[r²SCAN+U] double perovskite Ca2CrSbO6: unit cell volume = 229.4 Å³, number of atoms in the cell = 20, volume per atom = 11.47 Å³